r²SCAN predicts that the random-alloy phase of Nb3.667V1.333Se4 (I4/m) has an enthalpy of mixing of 37.3 meV/atom, a symmetric Margules parameter W of 0.343 eV per shared site, a net spin magnetization of 0.00 μB per atom, a density ρ of 7.13 g cm⁻³ and a unit-cell volume increase over the Vegard value of -0.5 %. r²SCAN+U predicts that the random-alloy phase of Ni0.667Zn2.333V2O8 (Cmce) has an enthalpy of mixing of 0.3 meV/atom, a symmetric Margules parameter W of 0.008 eV per shared site, a density ρ of 4.90 g cm⁻³ and a unit-cell volume increase over the Vegard value of 0.0 %. r²SCAN predicts that the random-alloy phase of CaAl3GaO7 (C2/c) has an enthalpy of mixing of 2.6 meV/atom, a symmetric Margules parameter W of 0.042 eV per shared site, a density ρ of 3.30 g cm⁻³ and a unit-cell volume increase over the Vegard value of 0.0 %. r²SCAN+rVV10 gives a random alloy of BiSb3GeTe7 (P-3m1) an enthalpy of mixing of 0.7 meV/atom, a symmetric Margules parameter W of 0.011 eV per shared site, a density ρ of 6.62 g cm⁻³ and a unit-cell volume increase over the Vegard value of 0.2 %. r²SCAN+rVV10 predicts that the random-alloy phase of CdSn0.75Ge0.25As2 (I-42d) has an enthalpy of mixing of 4.3 meV/atom, a symmetric Margules parameter W of 0.091 eV per shared site, a density ρ of 5.64 g cm⁻³ and a unit-cell volume increase over the Vegard value of 0.0 %. r²SCAN predicts that a random alloy of Zn0.125Mg0.875GeP2 (I-42d) has an enthalpy of mixing of 4.9 meV/atom, a symmetric Margules parameter W of 0.178 eV per shared site, a density ρ of 3.13 g cm⁻³ and a unit-cell volume increase over the Vegard value of 0.0 %. r²SCAN+U gives a random alloy of V0.75Ru0.25O2 (Pmma) (remark: The cell didn't keep the structure that is given, since the atoms of one kind of site moved 0.13 Å together, so its values are those of a distorted form) an enthalpy of mixing of 14.6 meV/atom, a symmetric Margules parameter W of 0.233 eV per shared site, a net spin magnetization of 0.25 μB per atom, a density ρ of 5.26 g cm⁻³ and a unit-cell volume increase over the Vegard value of 0.3 %. r²SCAN gives the random-alloy phase of Co2Fe0.75V0.25Al (Fm-3m) an enthalpy of mixing of 6.4 meV/atom, a symmetric Margules parameter W of 0.137 eV per shared site, a net spin magnetization of 1.06 μB per atom, a density ρ of 7.24 g cm⁻³ and a unit-cell volume increase over the Vegard value of 0.2 %.